Calculated properties

| Formula | Symmetry | Method | Remark | top zone-centre optical mode [1/cm] |
|---|---|---|---|---|
| Pb2SnS3 | P-3m1 | GGA-PBEsol | without LO-TO splitting | 235 |
| RbLaS₂ | R-3m | PET-OMAD-S (machine-learned potential) | without LO-TO splitting | 202 |